When AgCrTiSe<sub>4</sub> [Ima2] is calculated with r²SCAN, the volume of the unit cell is 626.4 Å³, the number of atoms in the cell is 28 and the volume per atom is 22.37 Å³.

We ran SevenNet-l3i5 (machine-learned potential) on Zr3TiO8 [Pmm2] and found that its cell volume V (12 atoms) is 137.7 Å³.

When Fe<sub>2</sub>AgSe<sub>2</sub> [I4/mmm] is calculated with GGA-PBEsol, the unit cell volume (10 atoms) is 165.8 Å³.

When CeAg3Sb2 [P-3m1] is calculated with SevenNet-0 (machine-learned potential), the volume of the conventional unit cell (6 atoms) is 140.5 Å³.

When MoCu [P4/mmm] is calculated with LDA, the unit-cell volume is 26.13 Å³ and the number of formula units Z is 1.

We ran MACE-MPA-0 (machine-learned potential) on Cd5OS4 [I-4m2] and found that its unit cell volume (Z = 2) is 480.6 Å³.

We ran PET-MAD-S 1.6 (machine-learned potential) on PoCl<sub>2</sub> [Fm-3m] and found that its volume of the unit cell (Z = 4) is 347.1 Å³.

We ran GGA-PBEsol on Au<sub>2</sub>Cu [P-3m1] and found that its unit cell volume (Z = 1) is 45.96 Å³.

When Ba<sub>3</sub>TaN<sub>3</sub> [Cmcm] is calculated with PET-MAD-S 1.6+D3(BJ) (machine-learned potential), the cell volume V (28 atoms) is 638.0 Å³.

We ran r²SCAN on MnFe4Co5 [P4/m] and found that its cell volume (10 atoms) is 115.0 Å³ and its volume per atom is 11.50 Å³.

We ran r²SCAN on Bi<sub>3</sub>SbTe<sub>6</sub> [P2<sub>1</sub>/m] and found that its cell volume (Z = 2) is 741.6 Å³.

When FeTi<sub>5</sub>(PO<sub>4</sub>)<sub>6</sub> [P1] is calculated with r2SCAN+U, the unit cell volume is 442.1 Å³ and the number of formula units Z is 1.

When Au2AgZn [P4/mmm] is calculated with r²SCAN, the cell volume is 65.99 Å³ and the number of atoms in the cell is 4.

When θ-alumina [C2/m] is calculated with MACE-MPA-0 (machine-learned potential), the cell volume V is 193.1 Å³, the number of formula units Z is 4 and the volume per atom is 9.657 Å³.

We ran r2SCAN+rVV10 on Sr<sub>3</sub>SnS<sub>4</sub> [I4/mmm] and found that its volume of the unit cell is 424.8 Å³, its number of formula units Z is 2 and its volume per atom is 26.55 Å³.

We ran GGA-PBEsol on ScIrGa [Pnma] and found that its conventional cell volume (12 atoms) is 199.5 Å³ and its volume per atom is 16.62 Å³.

We ran r²SCAN on MgSnP<sub>2</sub>O<sub>8</sub> [C2/m] and found that its unit-cell volume is 271.9 Å³ and its number of atoms in the cell is 24.

We ran r2SCAN-L on MgSnN2O8 [C2/m] and found that its volume of the conventional unit cell is 246.3 Å³, its number of atoms in the cell is 24 and its volume per atom is 10.26 Å³.

When MgZnSSe [P3m1] is calculated with vdW-DF2, the unit cell volume (4 atoms) is 100.5 Å³.

When KO3Cl phase II [R3m] is calculated with PET-OMAD-S (machine-learned potential), the unit-cell volume (hexagonal axes, 15 atoms) is 252.8 Å³.

We ran r2SCAN+D4 on PCl<sub>3</sub> (phosphorus trichloride) [Pnma] and found that its unit cell volume (Z = 4) is 452.3 Å³.

When PbSe [P63/mmc] is calculated with vdW-DF3-opt2, the unit cell volume (Z = 2) is 117.0 Å³.

We ran GGA-PBEsol on MgNi<sub>2</sub>O<sub>4</sub> [I4<sub>1</sub>/a] and found that its unit cell volume (28 atoms) is 275.4 Å³.

We ran LDA on FeBN2 [P-3m1] and found that its unit cell volume (Z = 2) is 76.04 Å³.